{"compound": "CsRbBi2O4", "space_group": "C2, #5", "method": "DFT (r2SCAN)", "electron effective mass along the b axis [m₀]": 0.69, "conduction-band effective mass along the [10−1] axis [m₀]": 0.83, "electron effective mass m_e* at 22° from the (001) normal [m₀]": 2.1}
{"compound": "Cu3PS4", "space_group": "Pmn21", "method": "DFT (r2SCAN)", "remark": "signs depend on the cell's orientation", "piezoelectric coefficient d15 [pC/N]": -0.3, "piezoelectric coefficient d24 [pC/N]": 1.4, "piezoelectric coefficient d31 [pC/N]": 0.9, "piezoelectric coefficient d32 [pC/N]": 1.1, "piezoelectric coefficient d33 [pC/N]": -1.9}